Simulation summary

TiNbAl$_{6}$ (P4/mmm, #123) by DFT (r2SCAN) => mass density 4.038 g/cm^3, avg. NN distance r$_{NN}$ 2.786 Å, average distance from Ti to its 12 nearest neighbors 2.792 Å, average distance from Nb to its 12 nearest neighbors 2.813 Å
amorphous Zn66In29Si5 oxide by r2SCAN+rVV10 (remark: a learned potential made the glass) => ρ 5.860 g/cm^3, E 94.769 GPa, avg. CN of cations 4.538, mean bond length ⟨d⟩ 2.030 Å, energy of formation -1.699 eV per atom
CrZr$_{2}$NbN$_{4}$ (C2/m, #12) by DFT (PBEsol) => mass density 7.476 g/cm^3, avg. NN distance r$_{NN}$ 2.146 Å, unit cell dimension a 10.14 Å, b-axis length 3.127 Å, unit-cell parameter c 5.462 Å, lattice angle β of the conventional cell 100.3 degrees
Ga$_{5}$Ge$_{3}$ (P$\bar{1}$, #2) by DFT (r2SCAN) => mass density 5.64 g/cm^3, signed distance to the hull of all other phases (positive above) 48 meV/atom, cohesion energy 3.18 eV per atom, D(E$_{F}$) 0.16 per eV per atom
Ni2TaAl (Fm-3m) by DFT (r2SCAN) => mass density 10.34 g/cm^3, signed distance to the hull of all other phases (positive above) 13 meV/atom, cohesion energy 5.69 eV per atom, D(E$_{F}$) 0.51 per eV per atom
non-crystalline 45SnO$_{2}$-19.4Al$_{2}$O$_{3}$-18.6In$_{2}$O$_{3}$-17.1Ga$_{2}$O$_{3}$ (mol%) by r2SCAN+rVV10 (remark: a learned potential made the glass) => ρ 5.77 g/cm^3
FeP$_{3}$N$_{6}$ (Fdd2, #43) by r2SCAN+rVV10 => mass density 3.50 g/cm^3, signed distance to the hull of all other phases (positive above) -35 meV/atom, cohesion energy 4.88 eV per atom
Sr$_{3}$YNi$_{2}$O$_{8}$ (Amm2, #38) by r2SCAN+U => mass density 5.71 g/cm^3
Nb$_{2}$OTe$_{2}$ (P$\bar{1}$, #2) by r2SCAN+rVV10 => mass density 6.70 g/cm^3, signed distance to the hull of all other phases (positive above) 84 meV/atom, cohesion energy 5.44 eV per atom, D(E$_{F}$) 0.35 per eV per atom
NbMnGe (P$\bar{6}$2m, #189) by DFT (r2SCAN) => mass density 7.93 g/cm^3, signed distance to the hull of all other phases (positive above) -58 meV/atom, cohesion energy 4.95 eV per atom, D(E$_{F}$) 0.57 per eV per atom
V$_{2}$CAs (P6$_{3}$/mmc, #194) by DFT (r2SCAN) => mass density 6.66 g/cm^3, signed distance to the hull of all other phases (positive above) 12 meV/atom, cohesion energy 5.58 eV per atom, D(E$_{F}$) 0.59 per eV per atom [measured: density 6.63 g/cm³ (theoretical density from lattice parameters)]
non-crystalline Sb$_{27}$As$_{17}$Si$_{12}$Se$_{44}$ by r2SCAN+rVV10 (remark: a learned potential made the glass) => ρ 4.64 g/cm^3